When Rb3P7 (P41, #76) is calculated with DFT-HSE06, the volume of the unit cell is 1284 Å³ and the number of formula units Z is 4.

We ran DFT-PBE on LiB2F7 (P21, #4) and found that its volume of the unit cell is 238.4 Å³, its number of formula units Z is 2 and its volume per atom is 11.92 Å³.

We ran PET-OMat-S (machine-learned potential) on Ca2Pd2CuGe3 (Pm) and found that its volume of the unit cell (Z = 1) is 158.7 Å³ and its volume per atom is 19.83 Å³.

When InCl (Cmcm, #63) is calculated with DFT-r2SCAN, the volume of the unit cell (8 atoms) is 236.1 Å³.

When SrRu2Sb2 (I4/mmm) is calculated with DFT-r2SCAN, the volume of the unit cell (10 atoms) is 226.9 Å³.

When Lu2CuSe3Cl (R3m, #160) is calculated with r2SCAN+rVV10, the volume of the unit cell (hexagonal axes) is 501.1 Å³ and the number of formula units Z is 3.

When Sc2Ru2Al (Immm, #71) is calculated with DFT-HSE06, the volume of the unit cell (10 atoms) is 174.9 Å³ and the volume per atom is 17.49 Å³.

When Ta2O5 (C2/m, #12) is calculated with DFT-r2SCAN, the volume of the unit cell (Z = 2) is 193.3 Å³ and the volume per atom is 13.81 Å³.